We ran r2SCAN+U on the (11-20) face of Mn3WO6 (space group R-3) (remark: with the NH3 split) and found that its ΔE_ads(NH3) at a metal/metalloid cation site is -1.32 eV.